{"compound": "magnesium iron fluoride MgFeF6", "space_group": "P-1", "method": "r²SCANh", "cell volume V [Å³]": 95.28, "number of formula units Z": 1, "volume per atom [Å³]": 11.91}